Simulation summary

Cr3Si on AlSb(001); r²SCAN with HSE06 band edges (remark: this method failed a lab check: a barrier's change between two contacts on one III–V crystal; this method failed a lab check: a barrier's change between two nitrides or other such compounds on Si or Ge); ΦBn 0.56 eV; ΦBp 1.01 eV
interface between Zr5Te4 and β-Ga2O3 (001); r²SCAN with HSE06 band edges (remark: this method failed its lab check); ΦBn -0.11 eV; ΦBp 4.30 eV
TiW (100) [bcc (100)] on an AlN (10-10) substrate; r²SCAN+rVV10 with HSE06 band edges (remark: this method failed a lab check: a barrier's change between two metals on one substrate); ΦBn 2.01 eV; ΦBp 3.63 eV
amorphous Ga0.7Tb0.3O1.5 on 4H-SiC; r²SCAN with hybrid band edges (remark: a learned potential made the glass; this method failed a lab check: barrier for electrons; 4f levels left out); conduction band offset (CBO, the insulator relative to the semiconductor) -0.471 eV
Pt(311)/GaN(10-10) contact; HSE06 (remark: an idealized interface; the same calculation in r2SCAN failed its lab check on Si and Ge); Schottky barrier height for electrons, φBn 1.94 eV; p-type SBH 1.25 eV
In (110) on a Sr2Nb2O7 (010) substrate; r²SCAN+rVV10 with HSE06 band edges (remark: this method failed a lab check: a barrier's change between two metals on one substrate); ΦBn 0.104 eV; ΦBp 3.95 eV
1T-TaS2/single-layer WSSe (S side down) contact; r²SCAN+rVV10 with HSE06 band edges (remark: this method failed a lab check: a barrier's change between two contacts, against spectra); ΦBn 1.142 eV; ΦBp 0.788 eV
α-FeSi2 on Si(110), with segregated P; r²SCAN with HSE06 band edges (remark: this method failed its lab check); ΦBn 0.21 eV; ΦBp 0.91 eV
interface between TiN and BP (001); r²SCAN with HSE06 band edges (remark: this method failed a lab check: a barrier's change between two contacts on one III–V crystal; this method failed a lab check: a barrier's change between two nitrides or other such compounds on Si or Ge); ΦBn 1.04 eV; ΦBp 0.90 eV
Hf0.5Ti0.5O1.45N0.36/GaN stack; r²SCAN with hybrid band edges (remark: a learned potential made the glass; this method failed a lab check: barrier for electrons); conduction band offset (CBO, the insulator relative to the semiconductor) 0.819 eV
NbC (100)/single-layer PdS2 contact; r²SCAN+rVV10 with HSE06 band edges (remark: this method failed a lab check: a barrier's change between two contacts, against spectra); ΦBn 0.612 eV; ΦBp 1.625 eV
interface between Sc3CoC4 and H-terminated diamond (111); r²SCAN with HSE06 band edges (remark: this method failed its lab check); ΦBn 4.80 eV; ΦBp 0.50 eV
I4/m Nb5Se4(110) on P-3m1 SrMg2Sb2(10-11); r²SCAN+rVV10 with HSE06 band edges (remark: this method failed a lab check: a barrier's change between two metals on one substrate); ΦBn 0.87 eV; ΦBp 0.43 eV
TaNi2 (112) on a HgCdTe2 (001) [zincblende (100)] substrate; r²SCAN+rVV10 with HSE06 band edges (remark: this method failed a lab check: a barrier's change between two metals on one substrate); ΦBn -0.39 eV; ΦBp 0.82 eV
P4/mbm Nb3B2(110) on I4/mmm Sr4P2O(001); r²SCAN+rVV10 with HSE06 band edges (remark: this method failed a lab check: a barrier's change between two metals on one substrate); ΦBn 0.55 eV; ΦBp 1.35 eV
Pt (111) on top of β-gallia-structured Ga2O3 (100); r²SCAN+rVV10 with HSE06 band edges; ΦBn 1.47 eV; vs lab value: Pt on Ga2O3 (β): Schottky barrier for electrons = 1.58 eV (1.1e+17 carriers per cm³, n-type, ideality factor 1.03, I-V)
VNi3 (112) on a cubic GaN (110) substrate; r²SCAN+rVV10 with HSE06 band edges (remark: this method failed a lab check: a barrier's change between two metals on one substrate); ΦBn 0.720 eV; ΦBp 2.28 eV
VNi2 on c-BN(001); r²SCAN with HSE06 band edges (remark: this method failed its lab check); ΦBn 3.27 eV; ΦBp 2.51 eV
Ca (110) on a rhombohedral LaAlO3 (10-14) substrate; r²SCAN+rVV10 with HSE06 band edges (remark: this method failed a lab check: a barrier's change between two metals on one substrate); ΦBn 0.83 eV; ΦBp 4.41 eV
Pm-3m LaSn3(110) on F-43m GaP(110); r²SCAN+rVV10 with HSE06 band edges (remark: this method failed a lab check: a barrier's change between two metals on one substrate); ΦBn 1.32 eV; ΦBp 0.89 eV
RhSi on Si(110), with segregated As; r²SCAN with HSE06 band edges (remark: this method failed its lab check); ΦBn 0.35 eV; ΦBp 0.77 eV
CuAl2 (110) on a hexagonal CdSe (10-10) substrate; r²SCAN+rVV10 with HSE06 band edges (remark: this method failed a lab check: a barrier's change between two metals on one substrate); ΦBn -0.129 eV; ΦBp 1.59 eV
TaSb2 (001) on a Rb2Te (111) substrate; r²SCAN+rVV10 with HSE06 band edges (remark: this method failed a lab check: a barrier's change between two metals on one substrate); ΦBn 1.30 eV; ΦBp 1.22 eV
TiAl (101) on top of MgAl2O4 (001); r²SCAN+rVV10 with HSE06 band edges; ΦBn 2.57 eV